Simulation summary

- Ba2Au6InGa (C2/m): DFT (r2SCAN) cell volume V (20 atoms) 520.0 Å³
- ordered GaSbSe₁.₅Te₁.₅ (Imm2): DFT (r2SCAN) unit cell volume (20 atoms) 532.4 Å³, volume per atom 26.62 Å³
- Ag3NbSe4 (P-43m): DFT (r2SCAN) unit cell volume 238.9 Å³, number of atoms in the cell 8
- In₂SeS (P2/m): hybrid DFT (HSE06) cell volume V 214.9 Å³, number of formula units Z 2, volume per atom 26.87 Å³
- SnSi₂ (P6/mmm): DFT-PBEsol cell volume 57.93 Å³, number of atoms in the cell 3, volume per atom 19.31 Å³
- ordered Al₀.₇₅Ga₀.₂₅P (P4̄3m): DFT (r2SCAN) unit cell volume 163.9 Å³, number of atoms in the cell 8
- elemental magnesium (I4/mmm): r2SCAN+rVV10 unit-cell volume 44.57 Å³, number of atoms in the cell 2, volume per atom 22.29 Å³
- CH₃N₃O₂S (P1̄): rVV10 unit cell volume (20 atoms) 223.3 Å³
- TaNbP2 (Imm2): DFT-PBE unit-cell volume 127.6 Å³, number of atoms in the cell 8, volume per atom 15.95 Å³
- Dy₂Ni₂Al (Immm): DFT (r2SCAN) cell volume V (10 atoms) 184.0 Å³
- Ti₂WAl₃ (R3̄m): DFT-PBEsol cell volume V (hexagonal axes, Z = 3) 288.0 Å³
- Rb3MoO5 (I4/mcm): r2SCAN+U volume of the unit cell (Z = 4) 731.9 Å³, volume per atom 20.33 Å³
- SnSe (Fmm2): DFT (LDA) (remark: doubtful) unit-cell volume (16 atoms) 426.9 Å³, volume per atom 26.68 Å³
- BiSbS₃ (Cm): DFT (LDA) cell volume 466.7 Å³, number of formula units Z 4
- Ni₃Fe (I4/mmm): r2SCAN+rVV10 unit cell volume 85.80 Å³, number of formula units Z 2
- Au₂Pb₃ (P6₃/mmc): PET-OMat-S (machine-learned potential) unit cell volume (10 atoms) 279.4 Å³
- Sn₄N (Cmce): MACE-MPA-0 (machine-learned potential) conventional cell volume (20 atoms) 465.3 Å³
- TiTaNi₄ (F4̄3m): EAM (force field) unit-cell volume (24 atoms) 304.3 Å³
- GaInP₂ (C2/m): DFT-PBE unit cell volume 153.3 Å³, number of formula units Z 2
- ThRhPdH (P6̄m2): DFT (r2SCAN) unit cell volume 64.92 Å³, number of formula units Z 1, volume per atom 16.23 Å³
- β-NaFeO2-type lithium indium disulfide: AM05 cell volume 366.4 Å³, number of formula units Z 4
- hexagonal Rb3Bi (P63/mmc): DFT-PBE cell volume 393.2 Å³, number of formula units Z 2
- AgAlTe2 (R-3m): DFT-PBE unit cell volume (hexagonal axes, 12 atoms) 300.6 Å³
- Mg₂La₂Sb₂C (I4/mmm): MACE-MPA-0 (machine-learned potential) unit cell volume (Z = 2) 349.9 Å³, volume per atom 24.99 Å³
- Os₂B₃ (P6₃/mmc): BEEF-vdW cell volume 97.11 Å³, number of formula units Z 2
- Sr₂PtZn₄Ge₃ (P4̄m2): DFT (r2SCAN) conventional cell volume 198.9 Å³, number of formula units Z 1, volume per atom 19.89 Å³
- barium calcium tungsten oxide (I4/m): PET-OMAD-S+D3(BJ) (machine-learned potential) unit cell volume 286.0 Å³, number of formula units Z 2, volume per atom 14.30 Å³
- tau-manganese aluminum (P4/mmm): DFT-PBE volume of the unit cell 26.52 Å³, number of atoms in the cell 2, volume per atom 13.26 Å³
- MgY₃Al₂ (P4/mmm): HISS volume of the unit cell 147.3 Å³, number of atoms in the cell 6
- ordered Sr₁.₅Ca₀.₅NBr (R3̄m): DFT (r2SCAN) volume of the unit cell (hexagonal axes, 48 atoms) 1121 Å³
- ditantalum pentoxide (Pmm2): SevenNet-l3i5 (machine-learned potential) (remark: doubtful) volume of the unit cell 179.2 Å³, number of atoms in the cell 14
- Sc₄Pt₃Ga (Im3̄m): DFT (r2SCAN) conventional cell volume 286.6 Å³, number of formula units Z 2